According to r2SCAN meta-GGA, CuAl3P2Se2 in P-4m2 has a cell volume V of 168.0 Å³ and a number of atoms in the cell of 8.
According to r2SCAN meta-GGA, Ag5Pd4 in I4/mmm has a unit cell volume of 290.3 Å³ and a number of atoms in the cell of 18.
At the HSE06 hybrid DFT level, Y2NO in C2/m shows a cell volume V (Z = 2) of 112.6 Å³.
At the HISS level, BaCuGaSn2 in I4mm shows a unit cell volume of 246.6 Å³ and a number of formula units Z of 2.
At the DFT (PBEsol) level, In2ScSbSe3Te3 in Imm2 shows a unit cell volume of 543.9 Å³, a number of atoms in the cell of 20 and a volume per atom of 27.19 Å³.
According to PET-OMat-S (machine-learned potential), Pd2Ni2CuRh in I4mm has a unit cell volume of 315.0 Å³ and a number of atoms in the cell of 24.
At the r2SCAN meta-GGA level, PbCd5Se4Te2 in P3m1 shows a unit cell volume of 391.2 Å³ and a number of atoms in the cell of 12.
At the DFT (PBEsol) level, PbSn2S2Se in Cmc21 shows a unit cell volume of 621.6 Å³ and a number of atoms in the cell of 24.
According to DFT (PBEsol), AgBaSb in P6_3/mmc has a volume of the unit cell (6 atoms) of 182.4 Å³ and a volume per atom of 30.40 Å³.
According to MS-B86bl, D022-Al3Mg has a unit-cell volume of 143.0 Å³, a number of formula units Z of 2 and a volume per atom of 17.87 Å³.
According to r2SCAN meta-GGA, CuAuBr6 in P-3 has a cell volume (Z = 3) of 649.6 Å³.
At the r2SCAN meta-GGA level, PdLiCsF6 in P312 shows a volume of the conventional unit cell of 157.1 Å³ and a number of atoms in the cell of 9.
According to PET-OMAD-S (machine-learned potential), Ti2C in P-3m1 has a cell volume (Z = 1) of 39.02 Å³ and a volume per atom of 13.01 Å³.
At the r2SCAN meta-GGA level, AlCu8Pt16Lu7 in P4/mmm shows a volume of the conventional unit cell (32 atoms) of 505.0 Å³.
At the DFT (PBEsol) level, phenacite-type Ge3N4 shows a volume of the conventional unit cell of 175.8 Å³, a number of formula units Z of 2 and a volume per atom of 12.55 Å³.
According to HSE12s, Zn3Cu2Sc3 in P-62m has a conventional cell volume of 143.3 Å³ and a number of atoms in the cell of 8.
At the MACE-MPA-0 (machine-learned potential) level, ZnIn2GeN4 in Pm shows a unit-cell volume of 112.1 Å³ and a number of atoms in the cell of 8.
According to r2SCAN meta-GGA, AlAuLu in Pnma has a volume of the unit cell of 237.0 Å³ and a number of formula units Z of 4.
At the r2SCAN meta-GGA level, InKCl3 in R3 shows a conventional cell volume (hexagonal axes, 30 atoms) of 950.7 Å³.
According to AM05, AgSO4 in I-4 has a volume of the unit cell of 167.3 Å³, a number of formula units Z of 2 and a volume per atom of 13.95 Å³.
According to r2SCAN meta-GGA, AuCs2Sb in Cmcm has a unit cell volume of 681.6 Å³, a number of formula units Z of 4 and a volume per atom of 42.60 Å³.
At the r2SCAN meta-GGA level, SrBaSe2O8 in P-3m1 shows a conventional cell volume of 223.7 Å³ and a number of atoms in the cell of 12.
According to vdW-DF2, hexagonal close-packed Mg has a volume of the conventional unit cell of 46.26 Å³ and a number of atoms in the cell of 2.
According to DFT (PBEsol), LuGaO3 in Cmcm has a volume of the conventional unit cell of 208.6 Å³ and a number of atoms in the cell of 20.
According to PBEsol, at 300 K with vibrations, on the crystal relaxed again in that, Al2Mg3Si3O12 in Ia-3d has a unit-cell volume (Z = 8) of 1531 Å³.
At the PET-OMAD-S (machine-learned potential) level, AlIn4As3PSb in P1 shows a unit cell volume of 275.1 Å³ and a number of formula units Z of 1.
At the rSCAN level, Ta in Fm-3m shows a volume of the conventional unit cell (4 atoms) of 74.55 Å³.
At the DFT (PBEsol) level, PbZnSe2 in P3m1 shows a cell volume (Z = 1) of 116.0 Å³.
According to r2SCANh, arsenopyrite-type RuSbTe in P21/c has a volume of the unit cell of 264.0 Å³ and a number of formula units Z of 4.
According to r2SCAN meta-GGA, A-site-ordered perovskite Fe4Cu3LaO12 has a unit cell volume (Z = 2) of 396.0 Å³.
At the DFT (PBE) level, Li2BiNbO6 in Amm2 shows a cell volume V of 307.5 Å³ and a number of atoms in the cell of 20.
At the MACE-MPA-0 (machine-learned potential) level, Mo2CrTi3N6 in P-6 shows a conventional cell volume of 122.8 Å³ and a number of atoms in the cell of 12.